| Compound | Symmetry | Functional | Remark | Result |
|---|---|---|---|---|
| Na3TcBr8 | C222, orthorhombic | r²SCAN+rVV10 | - | saturation magnetization 0.093 T; DOS spin polarization at E_F 37 % |
| CaBi2O6 | P-31m | PBEsol | doubtful | harmonic average of the effective mass of holes over crystal directions 3.534 m_0 |